tantalum trisulfide (P2$_1$/m), calculated at 600 K
functional: r²SCAN+rVV10
lattice thermal conductivity within one 100 nm grain (a): 0.89 W/(m K)
lattice thermal conductivity within one 100 nm grain (b): 3.8 W/(m K)
lattice thermal conductivity within one 100 nm grain (c): 0.93 W/(m K)

Bi2 Fe2 O7 (P1)
functional: r²SCAN+U
remark: the magnetic order is undecided
net magnetic moment: 0.73 μB per atom

Zn2SeS (P-4m2)
functional: AMSET (r²SCAN's bands fitted to HSE06's, with spin-orbit coupling)
mobility of holes at 300 K by AMSET: 37.9 cm²/(V s)
peak power factor with holes at 300 K by AMSET: 16.9 μW/(cm K²)
Seebeck coefficient with 10¹⁹ holes per cm³ at 300 K by AMSET: 284 μV/K
peak figure of merit with holes at 300 K for an assumed lattice: 0.31
mobility of holes at 300 K by AMSET along the second-best axis: 43 cm²/(V s)
rate at which polar phonons scatter holes in the pure crystal at 300 K: 63.5 per ps

gallium oxide, migration of the Ni interstitial, β-phase, q = +1, unpaired electrons: 1
functional: RPA+ on r²SCAN's orbitals
remark: this method missed its lab check
migration barrier (along [0 1 0]): 0.07 eV

C2 I9 Y5 (P2$_1$/c)
functional: r²SCAN+rVV10
energy above hull: 0.0 meV/atom
cohesive energy: 4.57 eV/atom
density: 4.96 g/cm³
formation energy with spin-orbit coupling: -1.417 eV/atom

Co1 Mo1 Pt6 (C2/m)
functional: r2SCAN meta-GGA
formation energy: -0.21 eV per atom

K2SrMgCl6 (P21/c)
functional: r²SCAN+rVV10
electron density of states mass: 0.40 m_e
effective density of conduction states at 300 K: 6.4e+18 per cm³
distance to the next conduction band: 0.56 eV
hole mass: 12 m_e
hole density of states mass: 20 m_e
effective density of valence states at 300 K: 2.2e+21 per cm³

O-In-Ga-Zn glass (14.3 at.% In, 14.3 at.% Ga and 14.3 at.% Zn, balance O), N substituting for O, avg. over sites
functional: r2SCAN meta-GGA
remark: the same calculation in HSE06 failed its lab check; a learned potential made the glass
transition level above valence band (+1/0): 0.72 eV
transition level above valence band (0/-1): 0.91 eV
transition level above valence band (+1/-1): 0.82 eV

Cl12 Mn1 Sn5 (C2/m)
functional: r²SCAN+U+rVV10
mean Bader charge (Mn): 1.46 e
mean Bader charge (Sn): 1.34 e
mean Bader charge (Cl): -0.68 e

Co3 Ni1 S6 Se2 (C2/m)
functional: r2SCAN meta-GGA
density of states within about 0.4 eV of the Fermi level: 0.532 states/eV per atom

β-B2O3 (Cmc21)
functional: r2SCAN meta-GGA
vibrational free energy (50 K): 135 meV/atom
vibrational free energy (100 K): 135 meV/atom
vibrational free energy (200 K): 133 meV/atom
vibrational free energy (298 K): 128 meV/atom
vibrational free energy (600 K): 90 meV/atom
vibrational free energy (1000 K): -6 meV/atom

WCo2Rh (Amm2)
functional: r2SCAN meta-GGA
resistivity times mean free path along worst axis: 33.4 ×10⁻¹⁶ Ω m²

Cd6 La1 Y1 (P4/mmm), 1/1 superlattice
functional: r2SCAN meta-GGA
remark: doubtful: it includes the strain energy of another functional's geometry
formation energy: -0.33 eV per atom

Cs1 Lu1 O7 P2 (P2$_1$/c)
functional: HSE06 hybrid DFT
computed band gap: 6.97 eV

Li$_3$CmTe$_3$ (R$\bar{3}$)
functional: r²SCAN+rVV10
distance to the next valence band of its spin: 0.01 eV

Ge3 La2 Zn6 (P$\bar{6}$2m), (11$\bar{2}$1) surface, terminated by a half-occupied layer of Zn over Ge
functional: r2SCAN meta-GGA
work function: 4.27 eV

Ag5 F12 Rh2 (C2/m)
functional: r2SCAN meta-GGA
formation energy: -1.45 eV per atom

Ge13C (I-4m2), -1% biaxial strain in the (001) plane
functional: r²SCAN+SOC
density of states within about 0.4 eV of the Fermi level: 0.070 states/eV per atom

Br2 I2 Pb1 Zn1 (C2/m)
functional: rVV10
lowest optical phonon at the zone centre (negative if imaginary): 35.35 cm⁻¹

Ba1 Cl2 In2 O6 Sr3 (P2$_1$)
functional: r²SCAN+rVV10
formation energy: -2.65 eV per atom

Cu(111) on top of Mo$_2$B(101), lattice match 2
functional: r²SCAN+rVV10
work of separation: 3.84 J/m²
shortest distance across: 2.11 Å
contact potential: 0.738 eV

cubic boron arsenide, Si–vacancy defect pair (Si$_{\mathrm{B}}$–V$_{\mathrm{B}}$)
functional: HSE06 hybrid DFT
binding energy (positive if they attract) (Fermi level at the valence band's top): 0.27 eV
binding energy (positive if they attract) (Fermi level at mid-gap): 1.00 eV
binding energy (positive if they attract) (Fermi level at the conduction band's bottom): 1.61 eV
binding energy (positive if they attract) (between neutral defects): 1.98 eV

Mo1 Nb3 W1 (C2/m)
functional: r2SCAN meta-GGA
states at the Fermi level per eV per atom of its element (Nb 4d): 0.61
states at the Fermi level per eV per atom of its element (W 5d): 0.53
states at the Fermi level per eV per atom of its element (Mo 4d): 0.52

Ti2LiSb3 (P-4m2), on the lattice of Ti2ZnSb3
functional: r2SCAN meta-GGA
resistivity from phonons at 300 K (in the basal plane): 82.31 μΩ cm
resistivity from phonons at 300 K (along c): 185.6 μΩ cm
electron-phonon coupling constant λ: 0.439
electrons' mean free path at 300 K: 2.969 nm